Simulation summary

HSE06 predicts that Cr on Al's site in amorphous HfAl2O5 (remark: this method failed its lab check; a learned potential made the glass) has a standard deviation of the (+2/+1) charge transition level above the VBM across sites of 0.32 eV, a standard deviation of the (+1/0) charge transition level above the VBM across sites of 0.36 eV and a standard deviation of the (0/-1) charge transition level above the VBM across sites of 0.22 eV.

HSE06 predicts that interstitial O in amorphous Nb2O5 (remark: this method failed its lab check; a learned potential made the glass) has a standard deviation of the (+1/0) charge transition level above the VBM across sites of 0.23 eV, a standard deviation of the (0/-1) charge transition level above the VBM across sites of 0.34 eV, a standard deviation of the (-1/-2) charge transition level above the VBM across sites of 0.13 eV and a standard deviation of the (0/-2) charge transition level above the VBM across sites of 0.21 eV.